r2SCAN + SOC gives Ni8Sc (I4/mmm) a theoretical maximum energy product of 48 kJ/m³ and a spin magnetization μ₀M of 0.49 T.